DFT results

Mn2Rh3Sb (11-20) [P-3m1] by DFT (r2SCAN) → E_surf 1.53 J m⁻²